According to r²SCAN, Rh4In3Al in P4/mmm has a unit cell volume (8 atoms) of 125.2 Å³.

At the r²SCAN level, NSnZr3 in Cmcm shows a unit cell volume of 367.4 Å³ and a number of formula units Z of 4.

According to MACE-MPA-0 (machine-learned potential), In3O6Y in R3 has a unit cell volume (hexagonal axes, Z = 3) of 410.8 Å³ and a volume per atom of 13.69 Å³.

At the r²SCAN level, C4CrNb3 in Pm-3m shows a unit cell volume of 86.91 Å³ and a number of atoms in the cell of 8.

At the LDA level, WS2 in Pa-3 shows a unit cell volume (Z = 4) of 195.9 Å³ and a volume per atom of 16.33 Å³.

At the GGA-PBE level, Hg2SeTe in P-4m2 shows a unit cell volume of 135.2 Å³ and a number of atoms in the cell of 4.

According to r²SCAN+D4, Mg2SeTe in P4/mmm has a unit cell volume (4 atoms) of 92.98 Å³ and a volume per atom of 23.24 Å³.

According to HSE06+D3, Al2CO in Pmc21 has a unit cell volume of 86.16 Å³ and a number of atoms in the cell of 8.